1. Ta4W (space group No. 87): EAM (force field) volume of the conventional unit cell 175.1 Å³, number of atoms in the cell 10
2. ScZrTiReOs2 (space group P4mm): r²SCAN unit-cell volume (6 atoms) 98.16 Å³
3. CHf2 (space group No. 166): r²SCAN unit-cell volume (hexagonal axes, 9 atoms) 147.1 Å³
4. As8B9Ge4N9Si4 (space group No. 156): r2SCANh conventional cell volume 584.8 Å³, number of atoms in the cell 34